At the PBEsol with the coupling to phonons level, AlB2-type scandium diboride (No. 191) shows a Sommerfeld coefficient γ of 2.97 mJ/(mol K²). In the lab, ScB2 (P6/mmm) shows a Sommerfeld coefficient of 2.199 mJ/(mol K²). According to self-consistent phonons (a learned potential corrected by r2SCAN+rVV10, on DFT's structure as the potential relaxed it when warm), NaPbSb (No. 186) (temperature: 300) has a lowest static frequency in the superlattice at 300 K by SCPH in a potential corrected to r2SCAN of 9 cm⁻¹, a static frequency of the softest mode that doubles the cell at 300 K by SCPH in a potential corrected to r2SCAN of 19 cm⁻¹, a static frequency of the lowest optical mode at Γ at 300 K by SCPH in a potential corrected to r2SCAN of 29 cm⁻¹, an anharmonicity σ at 300 K by SCPH as relaxed by a learned potential corrected to r2SCAN+rVV10 of 0.31, a vibrational free energy at 300 K by SCPH in a potential corrected to r2SCAN of -71.4 meV per atom and a vibrational entropy at 300 K by SCPH in a potential corrected to r2SCAN of 145.2 J/(mol K). At the PET-OMAD-S (machine-learned potential) level, wurtzite cadmium(II) selenide (CdSe) shows an entropy at 298.15 K of 87.06 J/(mol K). Experiment gives CdSe (P63mc) a standard entropy of 84.1 J/(mol K) (α, 298.15 K, second-law evaluation of vapour pressures, Knudsen torsion effusion). At the a learned potential, quasi-harmonic to first order, at constant pressure, on a structure that the potential relaxed and DFT didn't level, LaMgRh2 (Fm-3m) shows a heat capacity at constant pressure at 300 K by a learned potential of 97.6 J/(mol K). According to PBEsol, quasi-harmonic to first order, at constant pressure, with the electrons' part, if any, LuIr2BeB (I4mm) has a heat capacity at constant pressure at 300 K by PBEsol of 106.0 J/(mol K). At the a learned potential, quasi-harmonic to first order, at constant pressure, on a structure that the potential relaxed and DFT didn't level, Mg$_4$Ir$_7$Ge$_6$ (No. 229) shows a heat capacity at constant pressure at 300 K by a learned potential of 405 J/(mol K). According to PBEsol, harmonic, Sc$_3$AlBr$_3$ (No. 221) (element: Sc) has a ratio of the lowest phonon gap's upper edge to its lower (1 if there is no gap) by PBEsol of 1.35, a zero-point energy by PBEsol of 30.6 meV per atom, a vibrational entropy at 298 K by PBEsol of 245.7 J/(mol K), a mean frequency of Sc's vibrations by PBEsol of 178 cm⁻¹, a mean force constant of Sc by PBEsol of 93 N/m and a root-mean-square displacement of Sc along one axis at 0 K by PBEsol of 0.0494 Å. According to a learned potential, harmonic, on a structure that the potential relaxed and DFT didn't, SrPtSb (No. 109) has a ratio of the lowest phonon gap's upper edge to its lower (1 if there is no gap) by a learned potential of 1.39, a zero-point energy by a learned potential of 20.5 meV per atom and a vibrational entropy at 298 K by a learned potential of 132.0 J/(mol K). According to DFT-PBEsol, ordered InP$_{0.75}$As$_{0.25}$ (No. 121) has a lowest optical phonon at the zone centre (negative if imaginary) of 58.60 cm⁻¹, a mean linear thermal expansion coefficient at 300 K of 4.195 10⁻⁶/K, a mean Grüneisen parameter at 300 K of 0.548, a heat capacity at constant pressure at 300 K of 45.94 J/(mol K) and an entropy at 298.15 K of 68.40 J/(mol K). At the DFT-PBEsol level, YTlTe$_2$ (No. 166) shows a lowest optical phonon at the zone centre (negative if imaginary) of 46.87 cm⁻¹, a mean linear thermal expansion coefficient at 300 K of 17.90 10⁻⁶/K, a thermal expansion coefficient across the c axis at 300 K of 14.88 10⁻⁶/K, a thermal expansion coefficient along the c axis at 300 K of 23.93 10⁻⁶/K, a mean Grüneisen parameter at 300 K of 1.553 and a heat capacity at constant pressure at 300 K of 100.40 J/(mol K). At the PBEsol+DMFT at 600 K with a fixed double counting level, V$_5$S$_4$ (No. 87) (double counting: fixed, kelvin: 600) shows a magnetic ions' share of the states at the poorer edge of the gap by DMFT, taken as 0 if there is no gap or a wide band sets it of 0.0 % and an electronic heat capacity coefficient by DMFT of 18.9 mJ/(mol K²). According to a learned potential, quasi-harmonic to first order, at constant pressure, on a structure that the potential relaxed and DFT didn't, TbPd2P2 (I4/mmm, #139) has a heat capacity at constant pressure at 300 K by a learned potential of 119.5 J/(mol K).